First-principles data

Within r2SCAN with spin–orbit coupling, conduction electrons in Ti2Sr3O5F4 (space group I4/mmm) is found to have an absolute Seebeck coefficient S(T = 900 K) at doping level N = 1e+18 cm⁻³ of -746 μV/K, an absolute Seebeck coefficient S(T = 900 K) at doping level N = 1e+19 cm⁻³ of -549 μV/K, an absolute Seebeck coefficient S(T = 900 K) at doping level N = 1e+20 cm⁻³ of -357 μV/K and an absolute Seebeck coefficient S(T = 900 K) at doping level N = 1e+21 cm⁻³ of -192 μV/K. Rhenium substituting for tin in Ruddlesden-Popper Ba₂SnO₄ (1 in every 5 substituted) was studied in HSE06 (remark: doubtful), where its calculated max. energy gap near E_F equals 2.496 eV. Ag3BrF5 (space group C2/m) was studied in r²SCAN, where its mean Bader effective charge Q_B of Ag equals 1.14 e, its mean Bader effective charge Q_B of Br equals -0.16 e and its mean Bader effective charge Q_B of F equals -0.65 e. Within r²SCAN, NiPd5 (space group P4/mmm) is found to have a density of states at the Fermi level of 1.12 per eV per atom. NiZr3O (space group Cmcm) was studied in r²SCAN, where its Zr-projected ⟨ω_ph⟩ equals 164 cm^-1, its Ni-projected ⟨ω_ph⟩ equals 150 cm^-1 and its O-projected ⟨ω_ph⟩ equals 382 cm^-1. Within r²SCAN, V3Ti3ScMgN8 (space group Cm) is found to have a maximum local magnetic moment of 1.45 Bohr magnetons, a saturation magnetic polarisation J_s of 0.00 T, an absolute spin polarisation at the Fermi level of 0.00 % and an energy of the lowest non-ferromagnetic order relative to the ferromagnetic state of -177 meV per magnetic atom. A sheet of ZrSe2I2 (space group C2/m) (3 layers) was studied in HSE06+D3, where its calculated bandgap energy equals 2.08 eV. GaYCaGe (space group Amm2) was studied in r²SCAN, where its V_zz(Ca) equals -0.94 ×10²¹ V/m², its Ca quadrupolar asymmetry parameter η_Q equals 0.78, its absolute value of the nuclear quadrupole coupling constant of calcium equals 0.932 MHz, its maximum calcium nuclear quadrupole resonance (NQR) frequency equals 0.187 MHz, its V_zz(Y) equals -1.97 ×10²¹ V/m² and its Y quadrupolar asymmetry parameter η_Q equals 0.24. Within r²SCAN, the point defect Ta_Fe× in Fe4TaHf (space group F-43m) (24 atoms per supercell) is found to have an average DOS within approximately ±0.4 eV of the Fermi level of 0.716 states/eV per atom, a spin polarization ratio near the Fermi energy of 8.15 %, a net μ_spin per cell of 27.05 Bohr magnetons and a maximum atom-resolved spin moment of 2.364 Bohr magnetons. Within HSE06, RuLiC2O6 (space group R-3) is found to have a stiffness matrix element C44 of 28.69 GPa, a maximum atom-resolved spin moment of 0.741 Bohr magnetons, a Poisson's ratio (Voigt–Reuss–Hill average) of 0.265, a longitudinal sound speed in the polycrystalline material of 5.958 km s⁻¹, a S-wave velocity of the polycrystalline material of 3.370 km s⁻¹ and a θ_D from elastic constants of 530.6 K. AlMoSc (space group Imma) was studied in r²SCAN, where its B_0 equals 131 GPa. CuTlCsCl6 (space group C2) was studied in r2SCAN+U+rVV10, where its saturation magnetic polarisation J_s equals 0.041 T. Within r²SCAN, SrP2(11-1) surface (space group P2_1/c) (terminated by P over P and Sr) is found to have an E_surf of 0.75 J m⁻². Sc3Te (space group Cmcm) was studied in r²SCAN, where its electron occupation of the 3d subshell per scandium atom equals 2.0, its mean energy of the filled scandium 3d states measured from the Fermi level equals -1.17 eV, its electron occupation of the 5s subshell per tellurium atom equals 1.7, its mean energy of the filled tellurium 5s states measured from the Fermi level equals -12.81 eV, its electron occupation of the 5p subshell per tellurium atom equals 4.5 and its mean energy of the filled tellurium 5p states measured from the Fermi level equals -4.68 eV. Within r²SCAN, GaCrV (space group I4mm) is found to have an effective mass of holes in the a–b plane of 2.0 m_e and a m_h* (∥ c) of 1.8 m_e. The point defect Mn_Ti in pyrochlore Ti2Tm2O7 was studied in r2SCAN with HSE06 band edges (remark: further charges may be stable), where its FWHM at room temperature of the luminescence from hole capture by a centre of charge -1 equals 0.68 eV.